DFT results

At the r²SCAN+U level, NiMn2O6 (P-31m) shows a reflectance at 450 nm of 25 %, a reflectance at 550 nm of 22 %, a reflectance at 633 nm of 17 % and a reflectance at 650 nm of 19 %.
At the r²SCAN level, Hf4PSe5 (C2/m) shows a reflectance at 450 nm of 39 %, a reflectance at 550 nm of 46 %, a reflectance at 633 nm of 48 % and a reflectance at 650 nm of 47 %.